According to BLYP+U, F6KU [R-3] has a unit cell volume (hexagonal axes) of 464.3 Å³, a number of formula units Z of 3 and a volume per atom of 19.35 Å³.
At the r²SCAN+SOC level, AlCaPtSr [R3m] shows a unit cell volume (hexagonal axes, 12 atoms) of 379.9 Å³.
According to r²SCAN+rVV10, cubic perovskite strontium metasilicate has a unit cell volume (5 atoms) of 48.60 Å³.
According to r2SCAN, HfSe8Zr3 [C2/m] has a cell volume of 626.1 Å³, a number of formula units Z of 2 and a volume per atom of 26.09 Å³.
According to PBEsol, HfO6Pb2Zr [I4mm] has a conventional cell volume of 284.3 Å³ and a number of formula units Z of 2.
According to r2SCAN, beta-WB [Cmcm] has a conventional cell volume (8 atoms) of 83.00 Å³.
At the r2SCAN level, In2Li2SiSn [I-42d] shows a unit cell volume (24 atoms) of 542.9 Å³.
According to r²SCAN+U, CoMg2Se3 [Cmc2_1] has a cell volume V (24 atoms) of 602.4 Å³.